tellurium-I was studied in r2SCAN+D3(BJ), where its conventional cell volume (3 atoms) equals 102.7 Å³.

trigonal intermetallic AuAgPdSn (P3m1, No. 156) was studied in GGA-PBEsol, where its conventional cell volume (4 atoms) equals 81.03 Å³.

tetragonal calcium titanium trioxide (P4mm, No. 99) was studied in PET-MAD-S 1.6 (machine-learned potential) (remark: doubtful: it relaxed to a cell whose proportions differ from the given one's by over 8%), where its conventional cell volume (5 atoms) equals 58.56 Å³.

Nb2Co3Ir3 (Fmmm) was studied in BEEF-vdW, where its conventional cell volume equals 441.5 Å³, its number of atoms in the cell equals 32 and its volume per atom equals 13.80 Å³.

tetragonal Fe₅Ni₆Ge (iron nickel germanide) (P4/mmm, No. 123) was studied in r²SCAN, where its conventional cell volume equals 135.8 Å³ and its number of formula units Z equals 1.

Within CHGNet 0.3.0+D3(BJ) (machine-learned potential), NaLiAg2In4S8 (C2) is found to have a conventional cell volume of 767.0 Å³ and a number of formula units Z of 2.

rhombohedral HfWTi₂C₄ (hafnium tungsten titanium carbide) (R3m, No. 160) was studied in vdW-DF3-opt1, where its conventional cell volume (hexagonal axes, Z = 3) equals 254.9 Å³.

orthorhombic intermetallic CuAl₅ (Pmmn, No. 59) was studied in PET-OMat-S (machine-learned potential), where its conventional cell volume (Z = 2) equals 188.6 Å³.

Within r2SCAN+rVV10, ZrTiO4 (I-4m2) is found to have a conventional cell volume (12 atoms) of 154.1 Å³.

Within PET-OMat-S (machine-learned potential), tetragonal copper aluminium ditelluride (P4₂/m, No. 84) is found to have a conventional cell volume (Z = 2) of 268.1 Å³ and a volume per atom of 33.51 Å³.

Within GGA-PBEsol, ordered Hf₀.₅Zr₀.₅O₂ (I4₁/a, No. 88) is found to have a conventional cell volume (24 atoms) of 263.8 Å³.

orthorhombic KLi₃ThO₄ (potassium lithium thorium oxide) (Pnma, No. 62) was studied in r²SCAN, where its conventional cell volume (36 atoms) equals 493.2 Å³ and its volume per atom equals 13.70 Å³.

TiP2O7 (P21) was studied in MACE-MPA-0+D3(BJ) (machine-learned potential), where its conventional cell volume equals 265.0 Å³ and its number of formula units Z equals 2.

tetragonal iridium disulphide (P4₂/mnm, No. 136) was studied in GGA-PBEsol, where its conventional cell volume (6 atoms) equals 103.4 Å³ and its volume per atom equals 17.23 Å³.

monoclinic RaTaNbSe₄ (radium tantalum niobium selenide) (Pm, No. 6) was studied in HSE, where its conventional cell volume equals 367.9 Å³, its number of formula units Z equals 2 and its volume per atom equals 26.28 Å³.

Within GGA-PBEsol, rhombohedral sodium bismuth disulfide (R3̄m, No. 166) is found to have a conventional cell volume (hexagonal axes, 12 atoms) of 281.4 Å³.

tetragonal intermetallic RhCuBe₂ (P4/mmm, No. 123) was studied in r²SCAN, where its conventional cell volume (Z = 1) equals 40.24 Å³.

K2TeI4 (I4/mmm) was studied in BEEF-vdW, where its conventional cell volume equals 666.2 Å³, its number of atoms in the cell equals 14 and its volume per atom equals 47.59 Å³.

Within HSE12s, In5AlN3P3 (P3m1) is found to have a conventional cell volume (Z = 1) of 229.8 Å³.

tetragonal intermetallic BaY₃In₄ (P4/mmm, No. 123) was studied in GGA-PBE, where its conventional cell volume (Z = 1) equals 234.6 Å³.

orthorhombic BaPdC₈ (barium palladium carbide) (Pmm2, No. 25) was studied in r2SCAN+rVV10, where its conventional cell volume equals 118.4 Å³, its number of atoms in the cell equals 10 and its volume per atom equals 11.84 Å³.

Within HSE06+D3(BJ), monoclinic antimony sesquioxide (P2₁/c, No. 14) is found to have a conventional cell volume of 326.8 Å³ and a number of formula units Z of 4.

tetragonal KCuC₂ (potassium copper carbide) (P4₂/mmc, No. 131) was studied in r²SCAN, where its conventional cell volume equals 180.1 Å³, its number of atoms in the cell equals 8 and its volume per atom equals 22.51 Å³.

Within PET-MAD-S 1.6 (machine-learned potential), tetragonal intermetallic Sc₄Au₄Cu₃Ag (I4mm, No. 107) is found to have a conventional cell volume of 413.3 Å³ and a number of formula units Z of 2.

Ir4As4Se3S (R3) was studied in r²SCAN, where its conventional cell volume (hexagonal axes, 36 atoms) equals 627.0 Å³ and its volume per atom equals 17.42 Å³.

Within DFT-LDA, ilmenite-type zinc metatitanate (R3̄, No. 148) is found to have a conventional cell volume (hexagonal axes, Z = 6) of 299.0 Å³.

TiRhPdCu (Pmmm) was studied in PET-OMat-S (machine-learned potential), where its conventional cell volume equals 56.14 Å³ and its number of atoms in the cell equals 4.

orthorhombic YScInN₃ (yttrium scandium indium nitride) (Imm2, No. 44) was studied in GGA-PBEsol, where its conventional cell volume equals 151.8 Å³ and its number of atoms in the cell equals 12.

rhombohedral cesium hexafluorobromate(V) (R3̄m, No. 166) was studied in r2SCAN+D4, where its conventional cell volume (hexagonal axes) equals 440.9 Å³, its number of atoms in the cell equals 24 and its volume per atom equals 18.37 Å³.

Within GGA-PBEsol, orthorhombic TiRuIr₂O₈ (titanium ruthenium iridium oxide) (Imm2, No. 44) is found to have a conventional cell volume (24 atoms) of 251.3 Å³ and a volume per atom of 10.47 Å³.

Within PET-OMAD-S (machine-learned potential), rhombohedral Ag₉Al₅Si (silver aluminum silicide) (R3, No. 146) is found to have a conventional cell volume (hexagonal axes) of 785.4 Å³ and a number of formula units Z of 3.

Within GGA-PBEsol, orthorhombic Ca₂CdSbBi (Cmc2₁, No. 36) is found to have a conventional cell volume of 584.0 Å³, a number of atoms in the cell of 20 and a volume per atom of 29.20 Å³.